{"formula": "ScNi2Ge", "sg": "P63/mmc", "xc": "DFT (r2SCAN)", "cell volume V [Å³]": 113.0, "number of formula units Z": 2}